Simulation summary

Task: estimate the DFT-r2SCAN result for InGaAsSb (Cm, No. 8).
Answer: conventional cell volume (16 atoms) 459.2 Å³